Calculated properties

Li$_{4}$Ni$_{3}$SbP$_{4}$O$_{16}$ [Pm, no. 6] was studied in r2SCAN+U, where its formation energy from the elements equals -2.1 eV/atom.
Na2ZnSnSTe3 [Cm] was studied in DFT-PBEsol, where its formation energy from the elements equals -0.5 eV/atom.